DFT results

| crystal | functional | averaged K self-IFC [N/m] | averaged Cr self-IFC [N/m] | averaged S self-IFC [N/m] |
|---|---|---|---|---|
| O3-KCrS₂ | r²SCAN | 45 | 171 | 125 |